Calculated properties

| compound | symmetry | system | method | result |
|---|---|---|---|---|
| ordered ZnSnSb0.5P1.5 (100) | C2 | outermost layer half a plane of SbP, subsurface Sn | r2SCAN+rVV10 | avg. surface energy γ_s 0.81 J m-2; depth of empty surface states below the conduction band minimum 0.20 eV; mean direction-averaged surface stress (tensile positive) 1.3 N/m |
| Ca12Zn5In | Immm | (101) surface, ending in In over Zn and, on the other side, ending in Zn over Ca | r²SCAN | avg. surface energy γ_s 0.65 J m-2; mean direction-averaged surface stress (tensile positive) 0.0 N/m |
| TiRh4Zn2Al (100) | P4/mmm | outermost layer Rh2ZnAl, subsurface TiRh2Zn and, on the other side, outermost layer TiRh2Zn, subsurface Rh2ZnAl | r²SCAN | avg. surface energy γ_s 2.19 J m-2; mean direction-averaged surface stress (tensile positive) 2.6 N/m |
| Pd3Sn4 | C2/m | (100) surface, ending in Sn over Pd | r²SCAN | avg. surface energy γ_s 0.93 J m-2; mean direction-averaged surface stress (tensile positive) 0.2 N/m |
| YZr3Ir2 | Pmc21 | (011) surface, ending in half a plane of YZrIr over ZrIr and, on the other side, ending in half a plane of YZrIr over Zr | r²SCAN | avg. surface energy γ_s 1.81 J m-2; mean direction-averaged surface stress (tensile positive) 2.0 N/m |
| europium hexaboride (110) | Pm-3m | outermost layer EuB2, subsurface 2 B and, on the other side, outermost layer 2 B, subsurface 2 B | r²SCAN | avg. surface energy γ_s 2.63 J m-2; mean direction-averaged surface stress (tensile positive) 0.8 N/m |
| Bi5Ir2O12 (001) | C2/m | outermost layer Bi, subsurface 2 O and, on the other side, outermost layer BiO2, subsurface 2 O | r²SCAN | avg. surface energy γ_s 0.37 J m-2; mean direction-averaged surface stress (tensile positive) 0.1 N/m |
| CuAlGeSe4 (110) | I-4 | outermost layer half a plane of AlSe2, subsurface Se | r²SCAN | avg. surface energy γ_s 0.59 J m-2; E − E_VBM of occupied surface states 0.69 eV; depth of empty surface states below the conduction band minimum 0.15 eV; mean direction-averaged surface stress (tensile positive) 0.2 N/m |
| La2IrPd3Ga4 (001) | P-4m2 | outermost layer Ga, subsurface IrPd and, on the other side, outermost layer La, subsurface Pd | r²SCAN | avg. surface energy γ_s 1.35 J m-2; mean direction-averaged surface stress (tensile positive) 1.2 N/m |
| ordered In0.125Al0.875N (001) | Cm | outermost layer InAlN2, subsurface Al2N2 and, on the other side, outermost layer Al2N, subsurface N | r²SCAN | avg. surface energy γ_s 2.08 J m-2; E − E_VBM of occupied surface states 0.54 eV; depth of empty surface states below the conduction band minimum 1.52 eV; mean direction-averaged surface stress (tensile positive) -0.9 N/m |
| Y7Rh3 (0001) | P63mc | outermost layer half a plane of Y, subsurface 3 Y and, on the other side, outermost layer half a plane of Y, subsurface 3 Rh | r²SCAN | avg. surface energy γ_s 1.11 J m-2; mean direction-averaged surface stress (tensile positive) 0.0 N/m |
| Pd3Bi | Pmma | (010) surface, ending in PdBi over 2 Pd and, on the other side, ending in 2 Pd over PdBi, pattern: 1 of 2 that end so | r²SCAN | avg. surface energy γ_s 1.14 J m-2; mean direction-averaged surface stress (tensile positive) 1.5 N/m |
| Mn2Al9 (001) | P21/c | outermost layer Al, subsurface 3 Al and, on the other side, outermost layer Mn, subsurface Al | r²SCAN | avg. surface energy γ_s 1.21 J m-2; mean direction-averaged surface stress (tensile positive) 1.7 N/m |
| CsMgH3 (10-11) | R-3m | outermost layer CsH, subsurface Cs and, on the other side, outermost layer Cs, subsurface H | r²SCAN | avg. surface energy γ_s 0.27 J m-2; mean direction-averaged surface stress (tensile positive) 0.1 N/m |
| Y4MgV3O12 (001) | P-1 | outermost layer 1.5 O (out of 2 O), subsurface MgV and, on the other side, outermost layer 0.5 O (out of 2 O), subsurface Y2O2, 2 O and 2 V | r2SCAN+U | avg. surface energy γ_s 1.65 J m-2; E − E_VBM of occupied surface states 0.46 eV; mean direction-averaged surface stress (tensile positive) 0.5 N/m |
| WMo3S8 | P-6m2 | (0001) surface, ending in S over Mo, S, S, Mo, S, S and W and, on the other side, ending in S over Mo, S, S and W | r2SCAN+rVV10 | avg. surface energy γ_s 0.20 J m-2; cleavage energy 24.7 meV/Å²; mean direction-averaged surface stress (tensile positive) 0.0 N/m |
| HfMnSi | Pnma | (100) surface, ending in half a plane of Hf over Hf and, on the other side, ending in half a plane of Hf over Mn | r²SCAN | avg. surface energy γ_s 2.57 J m-2; mean direction-averaged surface stress (tensile positive) 0.6 N/m |
| SrCa2LaTe4 (10-1) | P2/m | outermost layer CaLaTe2, subsurface SrCaTe2 and, on the other side, outermost layer SrCaTe2, subsurface CaLaTe2 | r2SCAN+rVV10 | avg. surface energy γ_s 0.50 J m-2; mean direction-averaged surface stress (tensile positive) 0.8 N/m |
| Zr3CoNiPdAl3 | P-6 | (10-10) surface, ending in NiAl over Zr and, on the other side, ending in Al over Pd | r²SCAN | avg. surface energy γ_s 2.04 J m-2; mean direction-averaged surface stress (tensile positive) 1.5 N/m |
| L21 Zr2TiAl (100) | - | outermost layer TiAl, subsurface 2 Zr and, on the other side, outermost layer 2 Zr, subsurface TiAl | r²SCAN | avg. surface energy γ_s 1.74 J m-2; mean direction-averaged surface stress (tensile positive) 2.4 N/m |
| TiNiIrPt (001) | Pmmm | outermost layer NiPt, subsurface TiIr and, on the other side, outermost layer TiIr, subsurface NiPt | r²SCAN | avg. surface energy γ_s 2.79 J m-2; mean direction-averaged surface stress (tensile positive) 2.1 N/m |
| TbPt2Sn (10-13) | P63/mmc | outermost layer Sn, subsurface TbPt2 and, on the other side, outermost layer TbPt2, subsurface Sn | r²SCAN | avg. surface energy γ_s 1.29 J m-2; mean direction-averaged surface stress (tensile positive) 1.2 N/m |
| Sr2Cu2ZnO2S2 (001) | I4/mmm | outermost layer half a plane of S, subsurface 2 Cu and, on the other side, outermost layer half a plane of S, subsurface Sr | r²SCAN | avg. surface energy γ_s 0.95 J m-2; E − E_VBM of occupied surface states 0.19 eV; depth of empty surface states below the conduction band minimum 0.33 eV; mean direction-averaged surface stress (tensile positive) -0.5 N/m |
| SrAuZn2Al (011) | Imm2 | outermost layer Sr, subsurface Al and, on the other side, outermost layer Zn, subsurface Zn and Au | r²SCAN | avg. surface energy γ_s 0.99 J m-2; mean direction-averaged surface stress (tensile positive) -0.3 N/m |